Simulation summary

Cs$_{2}$KAl$_{3}$F$_{12}$ (R$\bar{3}$m, no. 166); DFT (r2SCAN); volume: 15.0 Å^3/atom
B2TeO6 (P-3); r²SCAN+rVV10; volume: 10.5 Å^3/atom
ZnFe$_{2}$O$_{2}$F$_{4}$ (C2/m, no. 12); r²SCAN+rVV10; calculated E$_{g}$ (direct): 0.89 eV
BeF2 (P6322); DFT (r2SCAN); formation enthalpy: -3.49 eV per atom; vs experimental value: BeF2 (phase not stated): formation enthalpy -1027 kJ/mol, or -3.548 eV/atom (298 K)
Tl$_{2}$ZnBr$_{4}$ (P2$_{1}$2$_{1}$2$_{1}$, no. 19); r²SCAN+rVV10; volumetric mass density: 5.84 g/cm3; decomposition energy ΔE$_{d}$ (compound minus competing phases): 10 meV/atom; cohesion energy: 2.75 eV per atom
FeTi$_{2}$O$_{6}$ (P4$_{2}$/mnm, no. 136), double counting: following, kelvin: 600; PBEsol+DMFT at 600 K with no U on the anions, paramagnetic; calculated paramagnetic-phase band gap from dynamical mean-field theory: 0.7 eV; largest long-lived local moment along one axis in paramagnetic DMFT: 3.7 μB; maximum DMFT instantaneous local moment √⟨m_z²⟩: 3.81 μB
MgBC (P$\bar{6}$m2, no. 187); DFT (r2SCAN); volumetric mass density: 3.01 g/cm3; decomposition energy ΔE$_{d}$ (compound minus competing phases): 181 meV/atom; cohesion energy: 5.18 eV per atom; density of states at the Fermi energy: 0.16 per eV per atom
Cs$_{2}$PtHg (P$\bar{3}$m1, no. 164); r²SCAN+rVV10; volumetric mass density: 6.98 g/cm3; cohesion energy: 2.33 eV per atom; density of states at the Fermi energy: 0.347 per eV per atom
DyMoO$_{4}$ (I4$_{1}$/a, no. 88); DFT (r2SCAN); formation enthalpy: -2.93 eV per atom
elpasolite K$_{2}$NaAlF$_{6}$(1 1 0), thickness t = 5.7 Å; DFT-PBEsol; CBM depth below vacuum: 1.85 eV
LiF, +1.5% [001] uniaxial strain, lateral dimensions fixed; DFT (r2SCAN); calculated band-gap energy: 10.17 eV; vs experimental value: unstrained LiF (Fm-3m): band gap 13.7 eV (single crystal, optical absorption)
ZnBe(CN$_{2}$)$_{2}$ (Cm, no. 8); DFT (r2SCAN); volume: 11.1 Å^3/atom
Fe2NiB3 (Cmcm); MACE-MPA-0 (machine-learned potential) (remark: without LO-TO splitting); highest optical phonon frequency at Γ: 697 cm⁻¹
VI2 (P2/m); r²SCAN+rVV10; volumetric mass density: 5.34 g/cm3; decomposition energy ΔE$_{d}$ (compound minus competing phases): 42 meV/atom; cohesion energy: 3.42 eV per atom; vs experimental value: VI2 (P-3m1): cohesive energy 3.4 eV per atom (heats of formation); VI2 (hexagonal, P-3m1): density 5000 kg/m³, or 5 g/cm³
RbGd2F7 (C2/c); DFT-PBE; volume: 16.9 Å^3/atom
AcN (Fm$\bar{3}$m, no. 225); DFT-PBE; formation enthalpy: -1.03 eV per atom